Computed values

Formula  Symmetry  Theory  Bulk modulus [GPa]
Fe13Rh3  P4/mmm  r2SCAN  197
BaMgCdSe$_{3}$  Cmcm, no. 63  r²SCAN+rVV10  43